PBE predicts that Ta2S5 [C2/m] has a volume of the unit cell (Z = 2) of 435.1 Å³ and a volume per atom of 31.08 Å³.
SevenNet-l3i5+D3(BJ) (machine-learned potential) gives NaLiTa2Se6 [R32] a unit-cell volume (hexagonal axes) of 688.8 Å³ and a number of atoms in the cell of 30.
r2SCAN+rVV10 gives SnSbTeSeI [No. 150] a cell volume V of 2365 Å³ and a number of formula units Z of 14.
PBE+D3(BJ) predicts that WV2ReS8 [No. 187] has a unit cell volume (Z = 1) of 199.7 Å³.
LDA gives SnPb3S4 [No. 65] a unit cell volume of 399.4 Å³ and a number of atoms in the cell of 16.
PBE predicts that CaAl2S4 (calcium thioaluminate) [No. 82] has a unit-cell volume (14 atoms) of 333.3 Å³.
r2SCAN gives Mn4Si2B [No. 139] a conventional cell volume of 187.7 Å³ and a number of formula units Z of 2.
r2SCAN gives Sc8Cu2Ag [C2/m] a unit cell volume of 467.3 Å³ and a number of formula units Z of 2.
r2SCAN predicts that BaFe2GeSe6 [No. 1] has a volume of the unit cell (10 atoms) of 265.3 Å³.
r2SCAN predicts that Sc10Zr5Ru10Ag9Al [No. 79] has a cell volume of 1228 Å³ and a number of atoms in the cell of 70.
r2SCAN gives Hf3NbC2Si2 [No. 156] a volume of the unit cell of 120.2 Å³ and a number of formula units Z of 1.
r2SCAN predicts that BaCrO4 (barium chromate) [No. 88] has a unit cell volume (24 atoms) of 375.6 Å³.
r2SCAN predicts that BaAlGeF [P4/nmm] has a unit cell volume (8 atoms) of 176.8 Å³ and a volume per atom of 22.10 Å³.
PBEsol gives Y3Rh2Ag [P4/mmm] a unit-cell volume (Z = 1) of 123.5 Å³.
rMS-RPBEl predicts that SrAu3Ga2 [P6/mmm] has a volume of the unit cell of 123.6 Å³ and a number of atoms in the cell of 6.
PBE+D3 gives MgZnCdO3 [No. 8] a volume of the conventional unit cell of 324.4 Å³ and a number of atoms in the cell of 24.
r2SCAN predicts that Cu3AgSn5 [No. 119] has a unit cell volume (18 atoms) of 378.9 Å³.
PBE predicts that rock-salt tin selenide has a unit cell volume of 221.8 Å³, a number of formula units Z of 4 and a volume per atom of 27.72 Å³.
r2SCAN+rVV10 predicts that InZr4Te8 [No. 166] has a unit-cell volume (hexagonal axes) of 1273 Å³, a number of atoms in the cell of 39 and a volume per atom of 32.65 Å³.
PBEsol gives Cs3K2AuSb2 [R-3m] a volume of the conventional unit cell (hexagonal axes) of 954.7 Å³ and a number of formula units Z of 3.
r2SCAN gives NbAu [Cmme] a unit cell volume (Z = 4) of 141.2 Å³ and a volume per atom of 17.65 Å³.
PBE predicts that rock-salt calcium selenide [No. 225] has a cell volume V (8 atoms) of 211.6 Å³.
OFR2 predicts that Pt5In [No. 189] has a volume of the unit cell (6 atoms) of 94.79 Å³.
r2SCAN predicts that AuSn8Sb [No. 21] has a unit cell volume of 551.6 Å³ and a number of atoms in the cell of 20.